Task: estimate the r2SCAN+rVV10 result for ULa3Cs3Te8 (R-3m).
Answer: other spins edge below the valence band top 0.46 eV and other spins edge above the conduction band bottom 0.81 eV

Q: What does r²SCAN give for Ac$_3$CmZr$_4$O$_{14}$ (R-3m)?
A: The other spins edge below the valence band top is 0.71 eV and the other spins edge above the conduction band bottom is 0.10 eV.

Q: What does r²SCAN give for Rb$_2$PaF$_6$ (P4$_2$/mnm)?
A: The other spins edge below the valence band top is 5.50 eV and the other spins edge above the conduction band bottom is 0.05 eV.

Task: estimate the r²SCAN result for CsRb$_2$EuF$_6$ (C2/m).
Answer: other spins edge below the valence band top 1.87 eV and other spins edge above the conduction band bottom 3.73 eV

Q: What does r²SCAN give for EuGa$_2$Sb$_2$O$_7$ (R32)?
A: The other spins edge below the valence band top is 3.51 eV and the other spins edge above the conduction band bottom is 0.03 eV.

Task: estimate the r²SCAN result for Ce2VO2Se2 (C2/m).
Answer: other spins edge below the valence band top 1.90 eV and other spins edge above the conduction band bottom 0.08 eV

Task: estimate the r2SCAN+U result for Y$_2$Mn$_2$O$_7$ (Fd-3m).
Answer: other spins edge below the valence band top 0.01 eV and other spins edge above the conduction band bottom 1.32 eV

Q: What does r2SCAN+U+rVV10 give for NiC$_4$O$_4$·6H$_2$O (P2$_1$/c)?
A: The other spins edge below the valence band top is 0.37 eV and the other spins edge above the conduction band bottom is 0.01 eV.

Q: What does r2SCAN+U give for SrMnCr2O8 (P-3m1)?
A: The other spins edge below the valence band top is 1.08 eV and the other spins edge above the conduction band bottom is 0.13 eV.

Q: What does r2SCAN+U give for Tl$_2$HgPuCl$_6$ (R3)?
A: The other spins edge below the valence band top is 0.03 eV and the other spins edge above the conduction band bottom is 1.08 eV.

Q: What does r2SCAN+U give for RbPuO3(SeO3) (P1)?
A: The other spins edge below the valence band top is 0.09 eV and the other spins edge above the conduction band bottom is 0.23 eV.

Q: What does r2SCAN+rVV10 give for Ba3CeVS6 (R-3c)?
A: The other spins edge below the valence band top is 1.19 eV and the other spins edge above the conduction band bottom is 0.48 eV.